tetragonal LuPrSn6 in P4/mmm / PBE / volume of the unit cell 210.5 Å³ / number of atoms in the cell 8
orthorhombic ordered Ge0.75Si0.25O2 in Cmmm / PBE / conventional cell volume 225.8 Å³ / number of atoms in the cell 24 / volume per atom 9.406 Å³
trigonal ordered HgTe0.2Se0.8 in P3m1 / r2SCAN+rVV10 / unit-cell volume 602.8 Å³ / number of atoms in the cell 20
SnGeSi6 in P-42m / LDA / unit cell volume (8 atoms) 172.2 Å³ / volume per atom 21.53 Å³
orthorhombic CaSc2O4 in Pnma / r2SCAN+rVV10 / unit cell volume 325.6 Å³ / number of formula units Z 4
Mg2SnSe4 in I-4 / r2SCAN+rVV10 / unit cell volume (Z = 2) 385.1 Å³ / volume per atom 27.51 Å³
monoclinic Hf2Sb3Te in Cm / r2SCAN+rVV10 / cell volume 294.6 Å³ / number of formula units Z 2 / volume per atom 24.55 Å³
hexagonal Hf2AlB2 in P-6m2 / r2SCAN / volume of the unit cell 69.55 Å³ / number of formula units Z 1
tetragonal Sn2Al5 in I4/mmm / PBE / volume of the conventional unit cell (Z = 2) 285.5 Å³
tetragonal Sr4Bi2O in I4/mmm / MACE-MPA-0 (machine-learned potential) / unit cell volume (14 atoms) 448.3 Å³ / volume per atom 32.02 Å³
monoclinic NaLiPb2S3 in Cm / WC / unit-cell volume 360.0 Å³ / number of formula units Z 2
chalcopyrite Ga2PAs / PBEsol / cell volume V 341.2 Å³ / number of formula units Z 4 / volume per atom 21.32 Å³